Computed values

CrMn₂Co (Fm3̄m, cubic) by PET-OMat-S (machine-learned potential) → volume of the unit cell (16 atoms) 191.9 Å³
BaY₂Si₆ (P6/mmm, hexagonal) by r²SCAN → conventional cell volume 189.5 Å³, number of atoms in the cell 9
ordered Sn₀.₇₅Ge₀.₂₅Se₂ (C2/m, monoclinic) by rev-vdW-DF2 → unit-cell volume (24 atoms) 610.4 Å³, volume per atom 25.43 Å³
La3Au3Zn (C2/m) by r²SCAN → unit cell volume 725.2 Å³, number of atoms in the cell 28
RuPt₃ (P4/mmm, tetragonal) by MACE-MPA-0 (machine-learned potential) → volume of the conventional unit cell (4 atoms) 60.65 Å³, volume per atom 15.16 Å³
AuSbO4 (C2/c) by LDA → unit-cell volume (24 atoms) 380.7 Å³
EuNiGe₃ (I4mm, tetragonal) by r²SCAN → cell volume (Z = 2) 183.7 Å³
C₂H₆Cl₅TaTe (Cmc2₁, orthorhombic) by r²SCAN+rVV10 → conventional cell volume (Z = 4) 1038 Å³
Ba₂CN₂I₂ (C2/m, monoclinic) by r²SCAN → conventional cell volume (14 atoms) 421.2 Å³
NaHgF₄ (I4̄m2, tetragonal) by r²SCAN → cell volume 183.7 Å³, number of atoms in the cell 12, volume per atom 15.31 Å³
weberite-type Y₃TaO₇ (C222₁, orthorhombic) by MACE-MPA-0 (machine-learned potential) → conventional cell volume (Z = 4) 602.7 Å³
NiTi (I4/mmm, tetragonal) by EAM (force field) (remark: doubtful) → cell volume V 452.8 Å³, number of formula units Z 16, volume per atom 14.15 Å³